{"compound": "Cr2H6In3KO14", "space_group": "R-3m, #166", "system": "hole transport", "method": "HSE06 + SOC", "Seebeck coefficient at 300 K and a carrier concentration of 1e+18 cm⁻³ [μV/K]": 574, "Seebeck coefficient at 300 K and a carrier concentration of 1e+19 cm⁻³ [μV/K]": 377, "Seebeck coefficient at 300 K and a carrier concentration of 1e+20 cm⁻³ [μV/K]": 184, "Seebeck coefficient at 300 K and a carrier concentration of 1e+21 cm⁻³ [μV/K]": 22}
{"compound": "intermetallic La3Au3Bi4", "space_group": "I-43d, #220", "system": "hole transport", "method": "HSE06 + SOC", "Seebeck coefficient at 300 K and a carrier concentration of 1e+18 cm⁻³ [μV/K]": 596, "Seebeck coefficient at 300 K and a carrier concentration of 1e+19 cm⁻³ [μV/K]": 399, "Seebeck coefficient at 300 K and a carrier concentration of 1e+20 cm⁻³ [μV/K]": 214, "Seebeck coefficient at 300 K and a carrier concentration of 1e+21 cm⁻³ [μV/K]": 69}
{"compound": "Mg3BiN (magnesium bismuth nitride)", "space_group": "Pm-3m, #221", "system": "hole transport", "method": "HSE06 + SOC", "Seebeck coefficient at 300 K and a carrier concentration of 1e+18 cm⁻³ [μV/K]": 381, "Seebeck coefficient at 300 K and a carrier concentration of 1e+19 cm⁻³ [μV/K]": 193, "Seebeck coefficient at 300 K and a carrier concentration of 1e+20 cm⁻³ [μV/K]": 62}
{"compound": "Mg2O5Te", "space_group": "C2/c, #15", "system": "CB electrons", "method": "HSE06 + SOC", "Seebeck coefficient at 300 K and a carrier concentration of 1e+18 cm⁻³ [μV/K]": -392, "Seebeck coefficient at 300 K and a carrier concentration of 1e+19 cm⁻³ [μV/K]": -202, "Seebeck coefficient at 300 K and a carrier concentration of 1e+20 cm⁻³ [μV/K]": -63}
{"compound": "Pd3Bi2S2 (palladium bismuth sulfide)", "space_group": "C2/m, #12", "system": "CB electrons", "method": "HSE06 + SOC", "Seebeck coefficient at 300 K and a carrier concentration of 1e+18 cm⁻³ [μV/K]": -5, "Seebeck coefficient at 300 K and a carrier concentration of 1e+19 cm⁻³ [μV/K]": -5, "Seebeck coefficient at 300 K and a carrier concentration of 1e+20 cm⁻³ [μV/K]": -5, "Seebeck coefficient at 300 K and a carrier concentration of 1e+21 cm⁻³ [μV/K]": -2}
{"compound": "ZnMoN2 (zinc molybdenum nitride)", "space_group": "P63/mmc, #194", "system": "CB electrons", "method": "r2SCAN + SOC", "remark": "The undoped crystal's own electrons and holes change the coefficient by 10 μV/K or more up to 10¹⁸ per cm³ at 600 K and up to 10¹⁹ at 900 K, and the second set's often at heavier doping and lower temperature too. Those values hang on the gap, and on giving electrons and holes the same relaxation time. r2SCAN usually makes a gap too narrow. HSE06 gives these bands a gap of 0.98 eV", "Seebeck coefficient at 300 K and a carrier concentration of 1e+18 cm⁻³ [μV/K]": -568, "Seebeck coefficient at 300 K and a carrier concentration of 1e+19 cm⁻³ [μV/K]": -371, "Seebeck coefficient at 300 K and a carrier concentration of 1e+20 cm⁻³ [μV/K]": -183, "Seebeck coefficient at 300 K and a carrier concentration of 1e+21 cm⁻³ [μV/K]": -55}
{"compound": "strontium metaborate (SrB2O4)", "space_group": "Pbcn, #60", "system": "CB electrons", "method": "r2SCAN + SOC", "Seebeck coefficient at 300 K and a carrier concentration of 1e+18 cm⁻³ [μV/K]": -412, "Seebeck coefficient at 300 K and a carrier concentration of 1e+19 cm⁻³ [μV/K]": -221, "Seebeck coefficient at 300 K and a carrier concentration of 1e+20 cm⁻³ [μV/K]": -76}
{"compound": "lithium orthotantalate (Li3TaO4)", "space_group": "P2/c, #13", "system": "hole transport", "method": "HSE06 + SOC", "Seebeck coefficient at 300 K and a carrier concentration of 1e+18 cm⁻³ [μV/K]": 720, "Seebeck coefficient at 300 K and a carrier concentration of 1e+19 cm⁻³ [μV/K]": 522, "Seebeck coefficient at 300 K and a carrier concentration of 1e+20 cm⁻³ [μV/K]": 324, "Seebeck coefficient at 300 K and a carrier concentration of 1e+21 cm⁻³ [μV/K]": 138}